{"compound": "ZrTi₂Mn₉", "space_group": "#12", "method": "r2SCAN", "product of resistivity and electron mean free path along the least favourable axis [×10⁻¹⁶ Ω m²]": 60.2}
{"compound": "MoNiGe", "space_group": "#62", "method": "r2SCAN", "principal EFG component V_zz at the Mo site [×10²¹ V/m²]": 4.21, "Mo-site field-gradient asymmetry parameter": 0.25, "magnitude of the Mo quadrupole coupling constant [MHz]": 2.24, "position of the highest-frequency peak in the molybdenum NQR spectrum [MHz]": 0.663, "principal EFG component V_zz at the Ni site [×10²¹ V/m²]": 1.27, "Ni-site field-gradient asymmetry parameter": 0.66}